First-principles data

At the r2SCAN+rVV10 level, BeCdGe2As4 [I-42m] shows a r2SCAN BTE mean free path Λ_50 at 50% thermal conductivity accumulation at 300 K of 221.0 nm and a Γ_4ph/Γ_total of heat-carrying phonons at 300 K (r2SCAN, BTE) of 11.5 %.
According to DFT (r2SCAN), Nb2MnGa3 [No. 166] has an orbital-resolved DOS at E_F for Nb 4d (eV⁻¹ per Nb atom) of 0.64, an orbital-resolved DOS at E_F for Mn 3d (eV⁻¹ per Mn atom) of 0.68, an orbital-resolved DOS at E_F for Ga 4s (eV⁻¹ per Ga atom) of 0.012 and an orbital-resolved DOS at E_F for Ga 4p (eV⁻¹ per Ga atom) of 0.087.